Simulation summary

1. RbNiRuBr6 (rubidium nickel ruthenium bromide) (P312, no. 149): r²SCAN+U+rVV10 net magnetic moment μ 0.00 μ_B/atom
2. A15 Nb3Bi, (211) face: DFT-r2SCAN work function Φ 3.78 eV
3. Ba8W7N24S (P1, no. 1): DFT-HSE06 cell volume per atom 16.7 A^3/atom
4. Ca4SiN4 (P21/c), Si vacancy: r²SCAN with HSE06 band edges unpaired electron count at charge +4 0.00, unpaired electron count at charge +3 1, unpaired electron count at charge +2 0.00, unpaired electron count at charge +1 1, unpaired electron count at charge -1 1
5. BiCd2O2(AsO4) (Cmc21): DFT-r2SCAN calculated energy band gap 2.83 eV
6. SrZn2Sb2 (strontium zinc antimonide) (P-3m1, no. 164), vacant antimony site, growth conditions giving the lowest defect formation energy: r²SCAN+rVV10 with HSE06 band edges (remark: further charges may be stable) formation energy at the VBM for charge state +1 1.89 eV, formation energy at the VBM for charge state 0 2.26 eV
7. Ba-Pt-Ga compound BaPt6Ga4 (P-6m2, no. 187): DFT-r2SCAN formation enthalpy -0.74 eV per atom
8. K3ThF8 (potassium thorium fluoride) (Pm-3m, no. 221): DFT-r2SCAN net magnetic moment μ 0.08 μ_B/atom
9. amorphous La59Nb41 oxide: r²SCAN+rVV10 (remark: a learned potential made the glass) amorphous limit of thermal conductivity (Cahill–Pohl) at room temperature 0.74 W/(m·K), Cahill-Pohl lower limit to the thermal conductivity at high T 0.80 W/(m·K), longitudinal sound speed cL 4.41 km s⁻¹, transverse elastic wave velocity 2.20 km s⁻¹
10. beta-yttrium borohydride: DFT-r2SCAN ratio of bulk modulus to shear modulus 1.71, speed of sound (longitudinal) 6.51 km s⁻¹, shear-wave speed cs 3.73 km s⁻¹, average speed of sound 4.15 km s⁻¹, Debye characteristic temperature 566 K, minimum lattice thermal conductivity κ_min 1.6 W/(m·K)
11. CuInUTe3 (Cmcm): r²SCAN+rVV10 minimum Cu–Te interatomic distance 2.62 Å, minimum U–Te interatomic distance 3.03 Å, minimum In–Te interatomic distance 3.37 Å
12. Na6ZnO4 (sodium zinc oxide) (P63mc, no. 186), (10-10) face: DFT-r2SCAN specific surface energy 0.54 J m-2
13. Pt3Au (R-3m): DFT-r2SCAN calculated energy band gap 0.00 eV
14. Sr-Mg-La compound SrMg4La (F-43m, no. 216), manganese atom occupying a magnesium lattice site, 1 of 16 replaced: DFT-HSE06 density of states within about 0.4 eV of the Fermi energy 0.662 states/eV per atom, spin polarization near EF -3.05 %, net μ_spin per cell 4.809 Bohr magnetons, largest on-site spin moment 4.825 Bohr magnetons
15. β-ZrSi (Cmcm): DFT (LDA) lowest zone-center optical phonon frequency (negative if imaginary) 163.8 cm-1
16. MnPd7P2 (manganese palladium phosphide) (I4/mmm, no. 139): DFT-r2SCAN reflectivity at 450 nm 52 %, reflectivity at 550 nm 55 %, reflectivity at 633 nm 57 %, reflectivity at 650 nm 57 %